First-principles data

[r2SCAN+D3(BJ)] TiNbSe [#129]: a-axis length = 3.355 angstrom, c-axis lattice parameter = 9.730 angstrom, mass density = 6.664 g cm⁻³, average distance from each atom to its closest neighbor = 2.641 angstrom, average distance d_avg from Se to the 5 nearest atoms = 2.620 angstrom
[r2SCAN with HSE06 band edges] cubic Y₂O₃ [#206], Sb-for-Y substitution (Sb_{Y}), on the 8a site, fractional coordinates 0, 0, 0: free-to-bound emission linewidth at 300 K (electron capture in charge state +1) = 0.68 eV
[SevenNet-0 (machine-learned potential)] RbPtO₆Br [#149] (remark: without LO-TO splitting): highest-frequency Γ mode without LO–TO splitting = 633 1/cm
[r2SCAN] LaPdPt₄ [#216]: Fermi-level DOS including spin-orbit effects = 0.37 per eV per atom
[r2SCAN] NiTa₃S₆ [#182]: average volume per atom = 17.3 A^3/atom
[r2SCAN+rVV10] CsGdS₂ [#166], calculated at 300 K: a-axis κph within one 100 nm crystallite = 3.2 W/m-K, κL along b in a single 100 nm grain = 3.2 W/m-K, intragrain lattice thermal conductivity along c for a grain size of 100 nm = 1.7 W/m-K
[r2SCAN+rVV10] C₁₈H₁₀N₄ [#15]: shortest C–H distance = 1.08 angstrom, shortest C–N distance = 1.15 angstrom, distance between nearest carbon atoms = 1.39 angstrom
[r2SCAN] Ni₅SnAs₂, (001) thin film, thickness: approx. 11 Å, indexing: ordered cell, substitution: Sb for outermost As: work function Φ = 4.73 eV
[MACE-MPA-0 (machine-learned potential)] Cs2LiYI6 [Fm-3m], +2% uniaxial strain along [110], other dimensions held: strain energy = 1.060 meV/atom, applied uniaxial stress (σ > 0 for tension) = 0.364 GPa
[LDA] GaAlSeS [#164], nanosheet, 2L: cleavage energy Ecl = 0.17 J m⁻²
[r2SCAN] Mg₂Ag₅Zn [#55]: unscreened intraband plasma energy = 8.13 eV, minimum unscreened ħω_p over polarizations = 7.95 eV, position of the lowest plasmon resonance = 7.95 eV, localized surface plasmon resonance quality factor −ε1/ε2 at 633 nm = 1.7, solar-weighted absorptance of an optically thick sample = 15 %, VLT (10 nm film) = 34 %
[r2SCAN] Be₂GeSiAs₄ [#82], calculated at 600 K: phonon frequency below which 50% of the heat is carried for a grain size of 100 nm = 90 1/cm, phonon frequency below which 90% of the heat is carried for a grain size of 100 nm = 159 1/cm
[r2SCAN] VNi [#123]: elastic stiffness C11 = 415 GPa, elastic stiffness C12 = 94.1 GPa, elastic stiffness C13 = 159 GPa, elastic stiffness C33 = 374 GPa, elastic stiffness C44 = 143 GPa, elastic stiffness C66 = 23.6 GPa
[rigid-ion Morse (force field)] Mg₄Zn₃O₇ [#139]: bulk modulus = 176 GPa
[r2SCAN] CoPa₂S₆ [#14]: theoretical VBM–CBM gap = 0.44 eV
[r2SCAN] Sc₃ZnGa₃ [#12]: average Sc Bader charge = 1.50 e, average Zn Bader charge = -0.60 e, average Ga Bader charge = -1.30 e
[r2SCAN+rVV10] RuBr3 [P63/mcm]: width of the photon-energy range with hyperbolic dispersion = 0.54 eV, mean imaginary dielectric constant ε₂ due to interband transitions at wavelengths of 800 to 2500 nm = 0.81
[r2SCAN] Sc₃SnSb₂ [#63]: mass density = 5.51 g cm⁻³, E_compound − E_competing phases = 18 meV/atom, cohesive energy Ec = 4.37 eV atom⁻¹, density of states at the Fermi energy = 0.31 per eV per atom
[AM05] Mn₃FeHg₂Al₂ [#69] (remark: doubtful: it includes the strain energy of another functional's geometry): ΔHf = 0.12 eV atom⁻¹
[r2SCAN+rVV10] Cu₃Al(001) (Pmmn) on MgBr₂(0001) (P3̄m1), coincidence cell 2: shortest film–substrate distance = 3.21 angstrom, interface dipole potential = 0.593 eV
[r2SCAN with HSE06 band edges] BaCuSeF [#129], interstitial H atom (Hᵢ): (0/+1) charge transition level above the VBM = 0.96 eV, (0/+1) charge transition level below the CBM = 1.58 eV, (-1/0) charge transition level above the VBM = 1.34 eV, (-1/0) charge transition level below the CBM = 1.20 eV
[DD-RSH-CAM] La₂Hf₂O₇ pyrochlore, Nb-for-Hf substitution (Nb_{Hf}): (0/+1) charge transition level above the VBM = 4.72 eV, (0/+1) charge transition level below the CBM = 2.48 eV, (-3/-2) charge transition level above the VBM = 6.33 eV
[r2SCAN] ZrCuB [#63]: average Zr Bader charge = 1.59 e, average Cu Bader charge = -0.49 e, average B Bader charge = -1.10 e
[r2SCAN+U] UNb₃O₁₀ [#70]: Pugh's ratio B/G = 1.99, vl = 6.63 km/s, shear sound velocity = 3.64 km/s, average sound velocity = 4.06 km/s, Debye temp. = 506 K, minimum lattice thermal conductivity κ_min = 1.4 W/m-K